DFT results

CaSb2S4 in C2, #5 by r2SCAN+rVV10 and r2SCAN -> phonon frequency ω of the mode with the highest Raman intensity 339 cm^-1, Raman peak area percent (strongest line) 21, absolute Raman scattering efficiency of the strongest line 3100 ×10⁻⁹ per cm per sr, combined scattering efficiency of all Raman-active modes 15000 ×10⁻⁹ per cm per sr, ⟨ε∞⟩ 7.21
CaBiO3 in R3, electrons by r2SCAN with spin–orbit coupling (remark: The undoped crystal's own electrons and holes change the coefficient by 10 μV/K or more up to 10¹⁸ per cm³ at 900 K, and the second set's often at heavier doping and lower temperature too. Those values hang on the gap, and on giving electrons and holes the same relaxation time. r2SCAN usually makes a gap too narrow. HSE06 gives these bands a gap of 1.66 eV) -> peak τ-scaled power factor σS²/τ at room temperature 11 ×10¹⁰ W/(m K² s), peak τ-scaled power factor σS²/τ at 600 K 29 ×10¹⁰ W/(m K² s), peak τ-scaled power factor σS²/τ at 900 K 45 ×10¹⁰ W/(m K² s)
La2MnCuAs2O2 in P-4m2, #115, at 600 kelvin by DFT (r2SCAN) -> third-order anharmonic force in classically sampled thermal configurations as a percent of the harmonic force 25, percentage share of four-phonon interactions in the scattering of heat-conducting phonons 16, coherence contribution to lattice thermal conductivity in percent 4
CdAt2 in R-3m by r2SCAN+rVV10 -> electron band mass 0.29 m_e
Cd2MnSe3 in P63mc, #186, cell parameters taken from Cd2MnS3 by DFT (PBEsol) -> mean density of states in a window of roughly ±0.4 eV centred on EF 0.187 states/eV per atom, electron spin polarization in an energy window around EF -54.38 %, highest spin magnetic moment among all atomic sites 4.090 μB
pyrite-type NiS2 in Pa-3 by DFT (r2SCAN) -> G_iso 70.1 GPa, E_iso 168 GPa, isotropic Poisson's ratio 0.201, elastic constant C11 189 GPa, elastic constant C12 46.1 GPa, elastic constant C13 46.1 GPa
Ti2Ni2Be15 in R-3m, #166 by DFT (r2SCAN) -> formation enthalpy -0.26 eV per atom
SrMgPCl in P3m1, #156 by DFT (PBEsol) -> formation enthalpy -1.46 eV per atom
Sr2CoRu3Si4 in P-4m2, #115 by DFT (r2SCAN) -> intensity reflection coefficient at 450 nm 40 %, intensity reflection coefficient at 550 nm 42 %, intensity reflection coefficient at 633 nm 39 %, intensity reflection coefficient at 650 nm 40 %
Ca5Sn2Bi2 in Cmce, #64 by r2SCAN+rVV10 -> average Ca Bader charge 1.37 e, average Sn Bader charge -1.56 e, average Bi Bader charge -1.87 e
Au2TeS in Cm, #8 by DFT (r2SCAN) -> bulk elastic modulus 22 GPa
Ba2MgO3 in C2/c, #15, (10-1) face, BaMg termination above BaO2, from the bulk band edges by DFT (r2SCAN) -> E_vac − E_VBM 3.74 eV
ScPtCu4 in F-43m, #216 by DFT (r2SCAN) -> wavelength at the reflectance minimum 620 nm, reflectivity at the dip 46 %
Ag6InGa8 in R-3, #148 by DFT (r2SCAN) -> spectral width of the hyperbolic regime 0.00 eV, average interband ε₂ between 800 and 2500 nm 78
Co3Ir in Pm-3m, #221 by DFT (r2SCAN) -> ρ_calc 12.71 g/cc, signed distance to the hull of all other phases (positive above) 18 meV per atom, crystal binding energy relative to isolated atoms 5.31 eV per atom, N(EF) 0.80 per eV per atom
HfSn2S3Se3 in P3m1, #156 by rSCAN -> calculated energy band gap 0.91 eV
VS2 (vanadium disulfide) in R3, #146 by r2SCAN+rVV10 -> ρ_calc 3.48 g/cc, signed distance to the hull of all other phases (positive above) 36 meV per atom, crystal binding energy relative to isolated atoms 4.72 eV per atom, N(EF) 0.25 per eV per atom
Tl2GeIBrCl2 in I4mm by r2SCAN+rVV10 -> first-neighbor distance r(Ge–Cl) 2.57 Å, first-neighbor distance r(Ge–Br) 2.71 Å, first-neighbor distance r(Ge–I) 3.08 Å, first-neighbor distance r(Tl–Br) 3.30 Å, first-neighbor distance r(Tl–I) 3.34 Å
MnFeB in C2/m, #12 by DFT (r2SCAN) -> ρ_calc 7.14 g/cc, signed distance to the hull of all other phases (positive above) 88 meV per atom, crystal binding energy relative to isolated atoms 4.92 eV per atom, N(EF) 0.39 per eV per atom
Fm-3m LiF(100) on Pmc21 InGaN2(100) [wurtzite (11-20)] by r2SCAN+rVV10 -> work of interfacial separation 0.501 J/m², shortest interatomic distance across the interface 2.15 Å, interface dipole Δ -0.289 eV
monoclinic hafnium oxide, (In_Hf + Vac_O) complex by DFT (r2SCAN) -> minimum energy found with respect to the nearest pair for charge +1 and defect–defect distance 4.87 Å 0.70 eV, minimum energy found with respect to the nearest pair for charge +1 and defect–defect distance 4.98 Å 0.70 eV
Ni2Mn3V(PO4)6 in P1, #1 by r2SCAN+U -> net magnetic moment μ 0.06 μB per atom
Na3Mg2P5O16 in P2/c, #13, at 600 kelvin by DFT (r2SCAN) -> third-order anharmonic force in classically sampled thermal configurations as a percent of the harmonic force 19, percentage share of four-phonon interactions in the scattering of heat-conducting phonons 31, coherence contribution to lattice thermal conductivity in percent 65
Ag2Zn3F8 in C2/m, #12, point defect Vac_Ag, growth conditions giving the lowest defect formation energy by r2SCAN with HSE06 band edges (remark: further charges may be stable; Its formation energy is below zero at every Fermi level, so either the crystal takes up this defect in bulk, or a competing phase that would limit it isn't listed) -> formation energy (charge 0, Fermi level at VBM) -0.16 eV, formation energy (charge -1, Fermi level at VBM) 1.81 eV
Cr2TaZrC4 in P2/m by r2SCAN+rVV10 (remark: not the ground state) -> formation enthalpy -0.40 eV per atom
Sr5Nb4O15 in P-3m1, holes by r2SCAN with spin–orbit coupling -> thermopower at 600 K for a doping level of 1e+18 cm⁻³ 789 μV K⁻¹, thermopower at 600 K for a doping level of 1e+19 cm⁻³ 591 μV K⁻¹, thermopower at 600 K for a doping level of 1e+20 cm⁻³ 395 μV K⁻¹, thermopower at 600 K for a doping level of 1e+21 cm⁻³ 208 μV K⁻¹
InGa in P4/mmm, on the lattice of InSn by WC -> mean density of states in a window of roughly ±0.2 eV centred on EF 0.495 states/eV per atom
Ca2NbO3 in C2/m by TASK (remark: doubtful: a missing or small moment may come from starting with too little spin, or none) -> calculated energy band gap 0.00 eV
Fe3Co3Ni2 in Immm by DFT (r2SCAN) -> color coordinate L* 79, a* value 2, colour coordinate b* 0.00, chroma in the CIE L*a*b* colour space 2
BaZn2(PO4)2 in P21/c, #14, point defect Ba_Zn, Wyckoff position 4e at (0.43, 0.07, 0.71) by r2SCAN with HSE06 band edges -> free-to-bound emission linewidth at room temperature (electron capture in charge state +1) 0.81 eV
Cu7Ag in Fmmm, #69 by DFT (r2SCAN) -> color coordinate L* 85, a* value 1, colour coordinate b* 9, chroma in the CIE L*a*b* colour space 9
MnTeS4 in P2/m, #10 by r2SCAN+rVV10 -> calculated energy band gap 0.00 eV